r2SCAN+U predicts that KNiGa2(PO4)3·2H2O (C2/c) has a hole band mass in a direction inclined at 12° to [100] of 3.2 m₀, a b-axis hole mass mh,b of 7.5 m₀ and an effective mass of holes at 12° to the ab-plane normal of 14 m₀.

r2SCAN predicts that HoSeF (No. 62) has a b-axis hole mass mh,b of 0.27 m₀, a hole effective mass along c of 1.2 m₀ and an a-axis hole mass mh,a of 1.4 m₀.

r2SCAN+rVV10 gives AuTlCl4 (No. 15) a hole band mass in a direction inclined at 9° to [100] of 1.2 m₀, a b-axis hole mass mh,b of 2.8 m₀ and an effective mass of holes at 9° to the ab-plane normal of 3.4 m₀.

r2SCAN predicts that NbSnF6 (No. 12) has a hole band mass in a direction inclined at 6° to [100] of 4.5 m₀, an effective mass of holes at 6° to the ab-plane normal of 5.2 m₀ and a b-axis hole mass mh,b of 8.9 m₀.